| Compound | Symmetry | Theory | Result |
|---|---|---|---|
| Ta₂FeCo₃ | R3̄m, #166 | r2SCAN+SOC | Fe orbital magnetic moment (spin quantization axis along c) 0.097 Bohr magnetons; Co orbital magnetic moment (spin quantization axis along c) 0.107 Bohr magnetons; orbital moment per Ta atom (M ∥ a) -0.026 Bohr magnetons; orbital moment per Fe atom (M ∥ a) 0.045 Bohr magnetons; orbital moment per Co atom (M ∥ a) 0.118 Bohr magnetons |
| MnAuTe2 | R-3m | r2SCAN+SOC | Mn orbital magnetic moment (spin quantization axis along c) 0.058 Bohr magnetons |
| MnRuRhSi | F4̄3m, #216 | r2SCAN+SOC | Ru orbital magnetic moment (spin quantization axis along [1 1̄ 1]) -0.014 Bohr magnetons; Ru orbital magnetic moment (spin quantization axis along [110]) -0.012 Bohr magnetons |
| V₃CoNi₂ | P4/mmm, #123 | r2SCAN+SOC | Ni orbital magnetic moment (spin quantization axis along c) 0.003 Bohr magnetons; orbital moment per Ni atom (M ∥ a) 0.005 Bohr magnetons |
| Ba₂CrHfO₆ | I4/mmm, #139 | r2SCAN+SOC | orbital moment per Cr atom (M ∥ a) -0.048 Bohr magnetons |
| Ni₉PtGe₂ | P4/mmm, #123 | r2SCAN+SOC | Pt orbital magnetic moment (spin quantization axis along c) 0.127 Bohr magnetons; orbital moment per Pt atom (M ∥ a) 0.162 Bohr magnetons |
| Ti2CrNiRh2Al2 | P-4m2 | r2SCAN+SOC | Ti orbital magnetic moment (spin quantization axis along c) -0.003 Bohr magnetons; Ni orbital magnetic moment (spin quantization axis along c) 0.029 Bohr magnetons; orbital moment per Ti atom (M ∥ a) -0.002 Bohr magnetons; orbital moment per Ni atom (M ∥ a) 0.028 Bohr magnetons |
| NiRhPd | I4mm | r2SCAN+SOC | Ni orbital magnetic moment (spin quantization axis along c) 0.072 Bohr magnetons; orbital moment per Ni atom (M ∥ a) 0.061 Bohr magnetons |